Calculated properties

* platinum disulfide monolayer in contact with thallium (10-10): r²SCAN+rVV10 with HSE06 band edges (remark: this method failed a lab check: a barrier's change between two contacts, against spectra) E_c − E_F at the interface 0.696 eV, E_F − E_v at the interface 1.955 eV
* orthorhombic Al2PAsO8 (Cmmm): DFT-LDA hole effective mass m_h* harmonically averaged over directions 1.295 m0
* orthorhombic BeGeAs2 (Pna21), hydrogen in an interstitial position: the study of a defect in HSE06 (with r²SCAN's lattice and size correction) HSE06 donor charge transition level below the conduction band minimum 0.42 eV, E_A − E_VBM of the defect (HSE06) 0.67 eV, HSE06 depth of the defect's deepest level from the nearer band edge 0.42 eV, formation energy of interstitial H⁺ at the valence band maximum (HSE06, relative to H2 gas) 1.55 eV
* MgAl2Se4/bismuth oxybromide van der Waals heterostructure: r²SCAN+rVV10 with HSE06 band edges (remark: this method failed a lab check: barrier for holes) VBM of the bottom layer relative to the top layer -2.61 eV